## MnFe3B2 (Fmm2, #42)
DFT-r2SCAN results
density ρ: 7.236 g cm⁻³
average nearest-neighbour interatomic distance: 2.167 Å
unit-cell edge length a: 4.257 Å
lattice parameter b: 7.236 Å
unit-cell edge length c: 7.274 Å
avg. NN distance at the Mn site (15 neighbors): 2.520 Å

## Ti2O7S (C2/m, #12)
r²SCAN+rVV10 results
density ρ: 3.34 g cm⁻³
energy relative to competing phases: 29 meV atom⁻¹
cohesion energy: 5.86 eV/atom

## melt-quenched amorphous Al0.7Zr0.24Si0.06O0.66N0.66
r²SCAN+rVV10 results
remark: a learned potential made the glass
density ρ: 3.88 g cm⁻³

## CdZnHg6Te8 (P1, #1)
DFT-r2SCAN results
density ρ: 7.204 g cm⁻³
average nearest-neighbour interatomic distance: 2.784 Å
unit-cell edge length a: 7.983 Å
lattice parameter b: 7.985 Å
unit-cell edge length c: 9.211 Å
Zn–neighbour distance averaged over the 4 closest atoms: 2.681 Å

## Nb3Y2Si4 (Pnma, #62)
DFT-r2SCAN results
density ρ: 5.80 g cm⁻³
energy relative to competing phases: -68 meV atom⁻¹
cohesion energy: 6.00 eV/atom
N(EF): 0.33 per eV per atom

## amorphous Fe75P25
DFT-r2SCAN results
remark: a learned potential made the glass
density ρ: 7.03 g cm⁻³

## melt-quenched amorphous Ge18Si20Te62 (at.%)
r²SCAN+rVV10 results
remark: a learned potential made the glass
density ρ: 4.760 g cm⁻³
E-modulus: 20.3 GPa
CN_avg: 2.74
average bond distance: 2.584 Å
formation energy relative to the pure elements: 0.0272 eV/atom

## Pt7Ge4 (Imm2, #44)
DFT-r2SCAN results
density ρ: 15.36 g cm⁻³
average nearest-neighbour interatomic distance: 2.493 Å
unit-cell edge length a: 3.651 Å
lattice parameter b: 14.70 Å
unit-cell edge length c: 6.674 Å
average distance from the Pt site to the atoms in its nearest-neighbour shell: 2.933 Å

## melt-quenched amorphous (Al2O3)0.305(B2O3)0.246(BaO)0.305(Y2O3)0.144
r²SCAN+rVV10 results
remark: a learned potential made the glass
density ρ: 3.792 g cm⁻³
E-modulus: 72.423 GPa
average cation coordination: 4.918
average bond distance: 2.125 Å
formation energy relative to the pure elements: -3.188 eV/atom

## TiWPb2O6 (C2/m, #12)
DFT-r2SCAN results
density ρ: 9.810 g cm⁻³
average nearest-neighbour interatomic distance: 2.137 Å
unit-cell edge length a: 9.737 Å
lattice parameter b: 5.621 Å
unit-cell edge length c: 5.623 Å
interaxial angle β in the conventional cell: 125.3 degrees

## melt-quenched amorphous Al0.76Si0.24O0.68N0.63
r²SCAN+rVV10 results
remark: a learned potential made the glass
density ρ: 3.08 g cm⁻³

## Ir5VTi4 (Pmmm, #47)
DFT-r2SCAN results
density ρ: 13.7 g cm⁻³